DFT results

Ag₂CdZn₃Ga₂S₈ [#1], V(Zn), 1a site (0.49, 0.83, 0.76), most favorable growth conditions for the defect
functional: r2SCAN with HSE06 band edges
remark: further charges may be stable
formation energy (charge +2, Fermi level at VBM): 1.64 eV
formation energy (charge 0, Fermi level at VBM): 2.43 eV
formation energy (charge -1, Fermi level at VBM): 2.76 eV
formation energy (charge -2, Fermi level at VBM): 3.76 eV

FrCm(SeO₄)₂ [#147]
functional: r2SCAN
total moment μ_tot: 0.00 μB per formula unit

CuTiF6 [Fm-3m]
functional: SevenNet-0 (machine-learned potential)
remark: without LO-TO splitting
maximum zone-center phonon frequency (no LO-TO splitting): 616 1/cm

Ta5N6 [P63/mcm]
functional: r2SCAN
enthalpy of formation: -1.31 eV atom⁻¹

Mn-Pt-Cu compound MnPt₃Cu [#63]
functional: r2SCAN
main component Vzz of the EFG tensor at Mn: -1.64 ×10²¹ V/m²
EFG asymmetry parameter η at the Mn site: 0.19
Mn quadrupolar coupling constant CQ (absolute value): 13.1 MHz
highest Mn NQR frequency: 3.90 MHz
main component Vzz of the EFG tensor at Cu: -1.93 ×10²¹ V/m²
EFG asymmetry parameter η at the Cu site: 0.07

Co-Pd compound CoPd₄ [#87], AFM, alternating (110) planes
functional: PBEsol
density: 11.59 g/cm³
average nearest-neighbor distance: 2.673 Å

melilite-type Ba₂ZnGe₂O₇, Al(Zn)
functional: r2SCAN with HSE06 band edges
number of singly occupied orbitals in the +1 charge state: 0.00
number of singly occupied orbitals in the 0 charge state: 1
number of singly occupied orbitals in the -1 charge state: 0.00

rhombohedral Sb₂Se₃ [#166]
functional: r2SCAN+rVV10 shifted to the HSE06 gap
index of refraction at 589 nm for light polarized perpendicular to the c-axis: 5.74
index of refraction along c at a wavelength of 589 nm: 5.36
measured: Sb2Se3 (Pnma): refractive index = 4.05 (at 1550 nm, crystalline state, ellipsometry), refractive index = 5.132 (at 633 nm, crystalline state, ellipsometry)

Ba₂BiV₂O₇(PO₄) [#14]
functional: r2SCAN shifted to the HSE06 gap
n∞: 1.98
high-frequency dielectric constant ε∞: 3.91
refractive index at 589 nm: 2.03
Δn(λ → ∞): 0.092
Δn(589 nm): 0.106
Abbe number Vd: 28

suredaite (PbSnS₃)
functional: r2SCAN+rVV10
computed band gap: 1.20 eV
measured: band gap = 1.05 eV (orthorhombic)

Zr-Mo-Au compound Zr₃MoAu₂ [#123]
functional: PET-OMat-S (machine-learned potential)
wavenumber of the lowest-lying optical phonon at the Brillouin zone centre (negative if imaginary): 44.31 1/cm

La-Ni-Ag compound LaNiAg₂ [#63]
functional: r2SCAN
Fermi-level DOS projected onto La 5d orbitals (per eV per La atom): 0.67
Fermi-level DOS projected onto La 4f orbitals (per eV per La atom): 0.081
Fermi-level DOS projected onto Ni 3d orbitals (per eV per Ni atom): 0.46
Fermi-level DOS projected onto Ag 4d orbitals (per eV per Ag atom): 0.043